DFT results

SrCu4P2 [R-3m] | PET-MAD-S 1.6 (machine-learned potential) | unit-cell volume (hexagonal axes): 328.8 Å³ | number of formula units Z: 3
AuSc5S8 [F-43m] | DFT-PBEsol | unit-cell volume: 1188 Å³ | number of atoms in the cell: 56
RuThBa2O6 [C2/m] | DFT-r2SCAN | unit-cell volume: 310.8 Å³ | number of formula units Z: 2 | volume per atom: 15.54 Å³
ScAgLi2F6 [R3] | DFT-r2SCAN | unit-cell volume (hexagonal axes): 353.7 Å³ | number of formula units Z: 3
Ta2W2Mo3 [C2/m] | PET-OMAD-S (machine-learned potential) | unit-cell volume: 224.2 Å³ | number of formula units Z: 2 | volume per atom: 16.01 Å³
Pb3HgTe4 [P4/mmm] | DFT-PBEsol | unit-cell volume: 255.3 Å³ | number of formula units Z: 1
ZnScInO4 [R3m] | LAK | unit-cell volume (hexagonal axes, Z = 3): 273.9 Å³
WGeO4 [I-4m2] | DFT-PBE | unit-cell volume: 171.9 Å³ | number of formula units Z: 2
SnO2 [P63/mmc] | SevenNet-l3i5 (machine-learned potential) | unit-cell volume: 357.7 Å³ | number of formula units Z: 4 | volume per atom: 29.81 Å³
Th3Sr2Ge3C [P63/mcm] | DFT-r2SCAN | unit-cell volume: 469.6 Å³ | number of formula units Z: 2
NbP2 [C2/m] | DFT-r2SCAN | unit-cell volume (12 atoms): 193.1 Å³ | volume per atom: 16.09 Å³
In4AlAs2Sb3 [Cm] | PET-MAD-S 1.6+D3(BJ) (machine-learned potential) | unit-cell volume: 611.2 Å³ | number of formula units Z: 2
Cd2KCsP2 [P-3m1] | TM | unit-cell volume (6 atoms): 175.1 Å³ | volume per atom: 29.18 Å³
Pb5SnSeTe5 [Pm] | DFT-PBEsol | unit-cell volume: 385.9 Å³ | number of formula units Z: 1
Ga2Al [I4/mmm] | BEEF-vdW | unit-cell volume (6 atoms): 108.9 Å³
HgCd2BeMg2Te6 [Pm] | SCAN | unit-cell volume: 383.8 Å³ | number of atoms in the cell: 12
HfAg2Rb2Se4 [C222] | r²SCAN+rVV10 | unit-cell volume (Z = 2): 528.1 Å³
MoCrN2 [P-3m1] | AM05 | unit-cell volume (Z = 1): 35.25 Å³
PdIn [Pm-3m] | PET-MAD-S 1.6 (machine-learned potential) | unit-cell volume: 35.11 Å³ | number of formula units Z: 1
Li4OBr2 [I4/mmm] | DFT-PBEsol | unit-cell volume: 204.9 Å³ | number of formula units Z: 2
Ga2MgTe4 [P-42m] | DFT-r2SCAN | unit-cell volume: 227.3 Å³ | number of atoms in the cell: 7 | volume per atom: 32.47 Å³
Ga2AlP2Bi [Imm2] | DFT-r2SCAN | unit-cell volume: 283.1 Å³ | number of formula units Z: 2 | volume per atom: 23.59 Å³
AgMg2Ac [Cmcm] | DFT-r2SCAN | unit-cell volume: 432.5 Å³ | number of atoms in the cell: 16 | volume per atom: 27.03 Å³
B4N2AsSb [P-4m2] | MS-B86bl | unit-cell volume (Z = 1): 84.49 Å³ | volume per atom: 10.56 Å³